PBEsol gives tetragonal MoAgNi$_{2}$ (I4/mmm) a unit-cell volume (8 atoms) of 104.0 Å³.
r2SCAN+rVV10 gives Ra(OH)Cl·2H2O (P4/nmm) a unit-cell volume of 239.2 Å³ and a number of formula units Z of 2.
PBEsol predicts that tetragonal ScZrIn$_{6}$ (P4/mmm) has a unit-cell volume (Z = 1) of 175.0 Å³ and a volume per atom of 21.88 Å³.
PET-OMat-S (machine-learned potential) gives orthorhombic ordered Hf$_{0.75}$Ti$_{0.25}$C (Cmce) a unit-cell volume (32 atoms) of 404.9 Å³.
PBEsol predicts that orthorhombic ScYN$_{2}$ (Pmmm) has a unit-cell volume (Z = 3) of 153.2 Å³.
r2SCAN predicts that rhombohedral FeRhO$_{3}$ (R3c) has a unit-cell volume (hexagonal axes, 30 atoms) of 309.6 Å³.
PBEsol predicts that cubic BAs (F-43m) has a unit-cell volume (8 atoms) of 109.1 Å³.
r2SCAN gives orthorhombic CuI (Cmcm) a unit-cell volume of 201.9 Å³, a number of formula units Z of 4 and a volume per atom of 25.24 Å³.
r2SCAN gives hexagonal CuIn (P6$_{3}$/mmc) a unit-cell volume of 74.38 Å³ and a number of formula units Z of 2.
r2SCAN+rVV10 gives tetragonal CsPd$_{4}$Al$_{2}$Te$_{2}$ (I4/mmm) a unit-cell volume of 401.2 Å³ and a number of formula units Z of 2.
LDA predicts that Sn (P63/mmc) has a unit-cell volume (8 atoms) of 273.9 Å³ and a volume per atom of 34.24 Å³.
PBEsol predicts that rhombohedral Mg$_{2}$ScGa$_{3}$O$_{8}$ (R$\bar{3}$m) has a unit-cell volume (hexagonal axes) of 454.4 Å³, a number of atoms in the cell of 42 and a volume per atom of 10.82 Å³.